Computed values

## tetragonal BaPt2Zn2 (I4/mmm, tetragonal)
AM05 results
density of states within about 0.2 eV of the Fermi level: 0.389 states/eV per atom

## orthorhombic GeNiO3 (Pmma, orthorhombic)
r2SCAN+U results
shear modulus: 38.7 GPa
Young's modulus: 100 GPa
Poisson ratio: 0.30
density: 5.39 g/cm³
hydrostatic bulk modulus: 59.3 GPa
universal anisotropy index: 5.2